Simulation summary

Au4Si2TeSe5 (Cm) by HSE -> volume of the unit cell 655.7 Å³, number of atoms in the cell 24
Ti3SiO8 (#71) by MACE-MPA-0 (machine-learned potential) -> unit-cell volume (Z = 2) 238.5 Å³
PdCrO2 (#166) by PBE0 -> volume of the conventional unit cell (hexagonal axes, Z = 3) 134.2 Å³
Sc4As3Se (Pm-3m) by GGA-PBEsol -> unit cell volume (8 atoms) 157.7 Å³
cadmium oxide (#160) by vdW-DF2 -> conventional cell volume (hexagonal axes, 18 atoms) 326.0 Å³
calcium silicon nitride (#122) by PET-OMat-S (machine-learned potential) -> volume of the unit cell 197.0 Å³, number of atoms in the cell 16
Ag2CdNI (P4/mmm) by GGA-PBE -> cell volume (5 atoms) 102.1 Å³, volume per atom 20.42 Å³
InAl5PAs5 (#8) by GGA-PBEsol -> conventional cell volume (Z = 2) 558.9 Å³, volume per atom 23.29 Å³
gallium antimonate (#109) by r²SCAN+rVV10 -> cell volume (24 atoms) 257.5 Å³, volume per atom 10.73 Å³
Cs2HgSnS4 (#14) by r²SCAN+rVV10 -> cell volume V 1050 Å³, number of atoms in the cell 32
Ba6Al4(B6O13)(B6O14)(BO3)2 (#2) by r²SCAN+rVV10 -> cell volume V 1409 Å³, number of atoms in the cell 114
Rh2CoSn (#139) by N12 -> unit cell volume 114.5 Å³, number of formula units Z 2
Ag2Mo2O7 (P-1) by GGA-PBEsol -> volume of the conventional unit cell (Z = 2) 286.2 Å³
Ag5Cl7 (P-1) by HSE -> volume of the unit cell (12 atoms) 306.1 Å³, volume per atom 25.51 Å³
PtSeO4 (#63) by GGA-PBEsol -> unit cell volume 281.9 Å³, number of formula units Z 4, volume per atom 11.75 Å³
In2GeSe (#122) by r²SCAN+rVV10 -> cell volume V 467.5 Å³, number of formula units Z 4
AgAuS2 (#12) by r²SCAN -> cell volume V (8 atoms) 168.9 Å³
Pb2(VO)3(SeO3)5 (Pnma) by r²SCAN+rVV10 -> unit cell volume (112 atoms) 1605 Å³
ZnBAlS4 (I-4) by PET-OMAD-S (machine-learned potential) -> unit cell volume 257.2 Å³, number of atoms in the cell 14
delafossite silver indium oxide by GGA-PBEsol -> unit cell volume (hexagonal axes) 175.9 Å³, number of atoms in the cell 12
Li2O (Pnma) by PET-OMAD-S (machine-learned potential) -> unit cell volume 91.15 Å³, number of atoms in the cell 12, volume per atom 7.596 Å³
Sn2STe (#123) by GGA-PBE -> unit-cell volume 117.3 Å³, number of formula units Z 1
AuAlTeSe (#99) by MACE-MPA-0 (machine-learned potential) -> unit cell volume (8 atoms) 187.3 Å³
Ge2Si7C (#160) by GGA-PBEsol -> cell volume (hexagonal axes) 555.6 Å³, number of formula units Z 3, volume per atom 18.52 Å³